First-principles data

Calculations on monoclinic Hf2Rh3 (C2/m, monoclinic) with r2SCAN meta-GGA yield an Im ε_inter at ħω = 0.5 eV of 58, an Im ε_inter at ħω = 0.75 eV of 43, an Im ε_inter at ħω = 1 eV of 40, an Im ε_inter at ħω = 1.25 eV of 35, an Im ε_inter at ħω = 1.5 eV of 27 and an Im ε_inter at ħω = 2 eV of 22.